## NbMoGaC (P63mc)
r²SCAN results
electric field gradient (EFG) Vzz at carbon nuclei: -0.02 ×10²¹ V/m²

## BaMo3O10 (P21/c), interstitial H, in the growth that favours it most
r²SCAN with HSE06 band edges results
remark: further charges may be stable
formation energy (EF = Eg/2): -0.74 eV

## ScIr2Ga4 (R-3m)
r²SCAN results
unscreened plasma frequency: 5.73 eV
root mean square (RMS) electron velocity on the Fermi surface: 6.94 ×10⁵ m/s
product of electrical resistivity ρ and carrier mean free path λ: 10.9 ×10⁻¹⁶ Ω m²
lowest Drude plasma frequency: 3.90 eV
largest principal plasma frequency: 6.46 eV
resistivity–mean free path product along the best axis: 8.76 ×10⁻¹⁶ Ω m²

## Er4Ir7Ga6 (Im-3m, cubic), (110) facet
r²SCAN results
specific surface energy: 1.8 J/m^2

## film of WIr3 on AlN (000-1)
r²SCAN with HSE06 band edges results
remark: this method failed its lab check
n-SBH: 2.42 eV
p-SBH: 3.19 eV

## LaY2ZrN4 (P2/m, monoclinic)
r²SCAN results
atomic volume: 15 A^3/atom

## Ga2Al5Sb7 (R3m)
PET-OMat-S+D3(BJ) (machine-learned potential) results
elastic stiffness coefficient c44: 25.05 GPa
Hill-averaged Poisson ratio: 0.270
empirically estimated Vickers hardness: 4.284 GPa
longitudinal wave speed cL in a polycrystal: 4.423 km s⁻¹
vt (polycrystal): 2.483 km s⁻¹
θD from the mean sound velocity: 267.6 K

## β-BaZrP2O8
mBJ results
calculated energy gap: 5.1 eV